DFT results

orthorhombic Ca₃Ga₂Sn₂ [Immm] by r²SCAN => shear modulus μ 30.3 GPa, modulus of elasticity 74.4 GPa, Poisson coefficient 0.23, density ρ 4.32 g/cm^3, bulk modulus under hydrostatic loading 44.7 GPa, AU 0.58
tetragonal Rb₅AgO₂Te [P4/mmm] by r²SCAN (remark: doubtful) => hole effective mass (harmonic mean over directions) 2.124 m_e
tetragonal BiAl₂S₄ [P4/nnc], Br atom occupying a S lattice site by r2SCAN with HSE06 band edges => E_ZPL (hole capture, initial charge 0) 2.31 eV, dFC (hole capture, initial charge state 0) 0.88 eV, mean energy of the phonons coupled to hole capture by a centre of charge 0 25 meV, lower-bound estimate of the Huang–Rhys parameter S for hole trapping in charge state 0 36.0, classical nonradiative hole-trapping barrier (defect charge 0 before capture) 0.57 eV, PL peak position for radiative hole capture by the 0 charge state 1.42 eV
trigonal Co₂GaGe₂ (112̄0) surface [P3̄m1], non-spin-polarized by r²SCAN => work function Φ 4.83 eV
monoclinic Tl₂Pu₂HfSe₆ [C2/m] by r2SCAN+rVV10 => heat of formation -1.41 eV/atom
rhombohedral CdHgS₂ [R3m] by HISS => lowest zone-center optical phonon frequency (negative if imaginary) 25.88 cm⁻¹
B-diniobium pentoxide [C2/c], Nb monovacancy by r2SCAN with HSE06 band edges (remark: further charges may be stable) => N_unpaired (q = +3) 0.00, N_unpaired (q = +2) 3, N_unpaired (q = 0) 1, N_unpaired (q = -1) 2, N_unpaired (q = -5) 0.00
monoclinic Sc₄IrPt₅ [C2/m] by r²SCAN => Re(ε) at 633 nm -4.1, ε″(633 nm) 19
tetragonal Sr₂Au₄AgSn₃ [P4̄m2], biaxial ε∥ = -1%, (001) plane by r²SCAN => electronic DOS in a window of about ±0.2 eV centered on the Fermi energy 0.346 states/eV per atom, energy difference ΔE with respect to the unstrained lattice 1.128 meV/atom, direction-averaged in-plane stress σip (positive for tension) -0.714 GPa
orthorhombic Ta₆MoMn₅ [Cmmm] by r²SCAN => Ta 5d partial density of states at the Fermi level per eV per Ta atom 0.15, Mo 4d partial density of states at the Fermi level per eV per Mo atom 0.63, Mn 3d partial density of states at the Fermi level per eV per Mn atom 0.60
amorphous Al52B48 oxynitride with 49% N by r²SCAN (remark: a learned potential made the glass) => total dielectric constant (electronic + ionic) 7.571
tetragonal CaMnRuAs₂ [I4̄m2] by r²SCAN => net magnetic moment μ 0.00 μ_B/atom